Calculated properties

DFT-r2SCAN run on La2ZnPdO6 in P21/c finished: average phonon frequency of the La atoms = 129 cm-1, average phonon frequency of the Zn atoms = 187 cm-1, average phonon frequency of the Pd atoms = 262 cm-1, average phonon frequency of the O atoms = 387 cm-1
r2SCAN+rVV10 run on TaZnAl2 in I-4m2, lattice parameters set to WZnAl2 values finished: density of states within about 0.2 eV of the Fermi energy = 0.319 states/eV per atom, average Fermi velocity = 5.861 10⁵ m/s
DFT-r2SCAN run on amorphous Co73Ta12Si9P6 (remark: a learned potential made the glass; some cells are partly ordered) finished: harmonic specific heat at 500 K = 0.348 kJ/(kg K), harmonic specific heat at 600 K = 0.351 kJ/(kg K)
r2SCAN + spin-orbit coupling run on orthorhombic MgSiN2 in Pna21, electrons finished: S (900 K, doping 1e+18 cm⁻³) = -507 μV/K, S (900 K, doping 1e+19 cm⁻³) = -312 μV/K, S (900 K, doping 1e+20 cm⁻³) = -135 μV/K
DFT-r2SCAN run on ordered SrIn1.5Al0.5 in Cm finished: unscreened Drude ħω_p = 2.72 eV, smallest principal Drude plasma energy ħω_p = 2.18 eV, lowest-energy plasmon = 11.14 eV, solar absorptance of an opaque sample = 42 %, luminous transmittance T_lum for a 10 nm thin film = 14 %, spectral width of the indefinite-permittivity range = 0.00 eV
r2SCAN+rVV10 run on ordered In0.875Al0.125P in F-43m finished: 11 component of the elastic stiffness tensor in Voigt notation = 104 GPa, 12 component of the elastic stiffness tensor in Voigt notation = 57.8 GPa, 44 component of the elastic stiffness tensor in Voigt notation = 47.5 GPa
DFT-r2SCAN run on GdInSe2 in R-3m finished: atomic volume = 29.2 Å^3/atom
DFT-r2SCAN run on ordered Sr0.5Ca0.5Sn in P4/mmm, 119Sn Mössbauer spectrum finished: δ_IS (Sn, rel. to CaSnO3 or SnO2) = 2.23 mm/s, Sn quadrupole splitting = 2.15 mm/s, electric field gradient (EFG) V_zz at tin nuclei = -25.9 ×10²¹ V/m², EFG asymmetry (Sn) = 0.09
DFT-HSE06 run on ordered NiSn1.25Ge0.75 in P-43m finished: maximum phonon frequency at Γ (simulation cell) = 218.3 cm-1, energy of mixing ΔE_mix (reference states: NiSn2 and NiGe2, both in space group Fm-3m) = 38.18 meV atom⁻¹
MACE-MPA-0 (machine-learned potential) run on VMnAl in I4mm finished: frequency of the lowest Γ-point optical mode (negative values denote imaginary frequencies) = 155.9 cm-1
DFT-HSE06 run on Au3AlBi in P-1 finished: computed band gap = 0.00 eV
DFT-r2SCAN run on Nb6WMo5 in Immm finished: optical dielectric constant (real part, 633 nm) = -3.5, imaginary permittivity ε″ at 633 nm = 20
DFT-r2SCAN run on Zr3W3C5 in Cm, -2% (001) biaxial strain finished: longest C–X distance (X = first-shell neighbor) = 2.333 Å, ε_zz (z normal to the (001) plane) = 1.392 %
rigid-ion Morse (force field) run on distrontium stannate (Sr2SnO4) in P2_1/m, at 4 gigapascals finished: atomic volume = 16.9 Å^3/atom
PET-MAD-S 1.6 (machine-learned potential) run on Ga2At3 in I4_1/amd, +1.5% (110) biaxial strain finished: frequency of the lowest Γ-point optical mode (negative values denote imaginary frequencies) = -42.39 cm-1
DFT-PBEsol run on hexagonal diamond Si in P63/mmc finished: frequency of the lowest Γ-point optical mode (negative values denote imaginary frequencies) = 93.43 cm-1, direction-averaged lattice contribution to the thermal conductivity at 300 K = 101.6 W/m·K, in-plane (⊥ c) lattice thermal conductivity at 300 K = 105.6 W/m·K, c-axis lattice thermal conductivity at 300 K = 93.50 W/m·K, average κ_L at 300 K (isotopically pure) = 106.3 W/m·K; vs experiment: Si (Fd-3m): thermal conductivity 150 W/(m K) (bulk); Si (diamond cubic, Fd-3m): thermal conductivity 150 W/(m K) (300 K)
DFT-r2SCAN run on Zr2V2GeSi in P4mm finished: bulk modulus B = 144 GPa
r2SCAN+rVV10 run on Tl4Y3PaTe8 in R-3m finished: Fermi-level DOS including spin-orbit effects = 0.22 per eV per atom
r2SCAN+rVV10 run on Na5SbS4Cl2 in Amm2 finished: density of states effective mass for electrons = 1.5 m0, effective DOS N_c (T = 300 K) = 4.7e+19 cm⁻³, gap to the next-higher conduction band = 1.84 eV, effective mass of holes = 2.3 m0, valence band DOS mass = 3.0 m0, effective DOS N_v (T = 300 K) = 1.3e+20 cm⁻³
DFT-r2SCAN run on La4Ga2Si5 in P2/m finished: C_abs/V of a small sphere in water (400–700 nm) = 15 μm²/μm³, C_abs/V of a small sphere in water (700–1350 nm) = 4.8 μm²/μm³
DFT-PBEsol run on SrInAgSe3 in Cmcm finished: atomic volume = 24.0 Å^3/atom
r2SCAN+U run on K2NaFeO3 in Cmme finished: potassium 3p occupation number per atom = 6.0, occupied K 3p band center relative to the valence band maximum = -13.15 eV, iron 3d occupation number per atom = 5.8, occupied Fe 3d band center relative to the valence band maximum = -4.58 eV, oxygen 2p occupation number per atom = 5.3, occupied O 2p band center relative to the valence band maximum = -1.67 eV
DFT-r2SCAN run on Ta2RhAu in P4/mmm finished: electronic DOS at the Fermi energy = 0.83 per eV per atom
DFT-r2SCAN run on ZrTa2C2 in Immm finished: electric field gradient (EFG) V_zz at zirconium nuclei = 12.2 ×10²¹ V/m², EFG asymmetry (Zr) = 0.09, absolute value of eQV_zz/h at the zirconium nucleus = 51.8 MHz, highest ν_NQR(Zr) = 15.5 MHz, electric field gradient (EFG) V_zz at tantalum nuclei = -31.5 ×10²¹ V/m², EFG asymmetry (Ta) = 0.39
SevenNet-l3i5 (machine-learned potential) run on Sc2N in P-3m1 finished: atomic volume = 16.4 Å^3/atom
r2SCAN+U run on Sr2Co3O8 in P-1 (remark: without LO-TO splitting) finished: highest optical phonon frequency at Γ = 679 cm-1
r2SCAN + spin-orbit coupling run on Ag3Mn3TiS8 in R-3m finished: orbital contribution to the Ag magnetic moment with spins oriented along the c axis = 0.008 μB, orbital contribution to the Ti magnetic moment with spins oriented along the c axis = -0.005 μB, orbital moment per Ag atom (M ∥ a) = 0.012 μB, orbital moment per Ti atom (M ∥ a) = -0.006 μB
DFT-PBEsol run on HgZn2SSe2 in P3m1 finished: Hill shear modulus = 22.56 GPa, E_VRH = 60.33 GPa, c11 = 92.03 GPa, c12 = 42.71 GPa, c13 = 42.81 GPa, c33 = 117.2 GPa
r2SCAN+rVV10 run on C12H36GaI3O6S6 in R-3 finished: iodine 5p occupation number per atom = 5.7, occupied I 5p band center relative to the valence band maximum = -0.24 eV
DFT-HSE06 run on zinc-blende aluminium nitride finished: computed band gap = 4.56 eV; vs experiment: band gap 5.34 eV (zincblende)
r2SCAN+rVV10 run on disodium tin hexahydroxide (Na2Sn(OH)6) in R-3 finished: ionisation energy of the monolayer = 6.30 eV, χ (monolayer) = 1.56 eV, single-layer thickness (outermost atoms, center to center) = 3.70 Å, relaxation strain of the exfoliated layer = -0.9 %, layer-to-layer distance in the crystal = 4.64 Å, min. interlayer contact length = 2.13 Å
DFT-r2SCAN run on Ca2LaS3 in Immm finished: optical dielectric constant (real part, 633 nm) = 1.6, imaginary permittivity ε″ at 633 nm = 1.8